DFT results

crystal  space group  method  plasma frequency [eV]  rms Fermi velocity [×10⁵ m/s]  resistivity times mean free path [×10⁻¹⁶ Ω m²]  lowest plasma frequency [eV]  highest plasma frequency [eV]  resistivity times mean free path along best axis [×10⁻¹⁶ Ω m²]
RhCu$_{4}$Zn  C2/m  r2SCAN  5.34  6.03  11.1  4.85  6.11  8.74
ScZrPd$_{2}$  P4/mmm  r2SCAN  5.98  5.35  7.69  5.78  6.37  6.96
Pt3CuAg2  P-3m1  r2SCAN  6.99  8.58  8.81  4.91  7.82  7.05
W8Fe  I4/mmm  r2SCAN  3.58  5.00  20.8  3.52  3.69  19.1
VFe$_{4}$Ga$_{3}$  Fmmm  r2SCAN  2.12  2.45  29.5  1.75  2.66  20.4
Y$_{2}$Cu$_{4}$GaGe$_{3}$  P$\bar{4}$m2  r2SCAN  4.98  7.12  14.7  4.24  5.31  13.0
TiV$_{8}$  I4/mmm  r2SCAN  4.04  2.84  9.40  3.49  4.96  6.83
Y3Pd2PtSn3  P-62m  r2SCAN  2.77  4.42  29.3  2.22  3.64  16.6